AMSET without the carriers' screening of phonons (r2SCAN's bands fitted to HSE06's, with spin-orbit coupling) run on orthorhombic In3TlS3 (space group Pnnm, orthorhombic), temperature: 300, bands: hse06, carriers: electrons, doping: 19 finished: AMSET thermopower at n = 10¹⁹ cm⁻³ and T = 300 K = -150 uV/K, maximum n-type power factor at 300 K (AMSET) = 5.1 μW/(cm K²), maximum n-type power factor along the best axis at 300 K (AMSET) = 6.9 μW/(cm K²), n-type power factor anisotropy at 300 K (AMSET, best-axis peak over worst-axis value at the same doping) = 1.5, peak n-type ZT at 300 K with an assumed lattice thermal conductivity = 0.11
AMSET without the carriers' screening of phonons (r2SCAN's bands fitted to HSE06's, with spin-orbit coupling) run on monoclinic InSb3Te6 (space group P21/m, monoclinic) finished: AMSET thermopower at n = 10¹⁹ cm⁻³ and T = 300 K = -135 uV/K, polar optical phonon scattering rate of electrons in the pure crystal at 300 K = 23.3 per ps, Fröhlich scattering fraction for electrons in the impurity-free crystal at 300 K = 84 %
AMSET without the carriers' screening of phonons (r2SCAN's bands fitted to HSE06's, with spin-orbit coupling) run on tetragonal AuCdCuSiTe4 (space group I-4, tetragonal), temperature: 300, bands: hse06, carriers: electrons, doping: 19 finished: AMSET thermopower at n = 10¹⁹ cm⁻³ and T = 300 K = -144 uV/K, maximum n-type power factor at 300 K (AMSET) = 13.2 μW/(cm K²), maximum n-type power factor along the best axis at 300 K (AMSET) = 14.6 μW/(cm K²), n-type power factor anisotropy at 300 K (AMSET, best-axis peak over worst-axis value at the same doping) = 1.4, peak n-type ZT at 300 K with an assumed lattice thermal conductivity = 0.26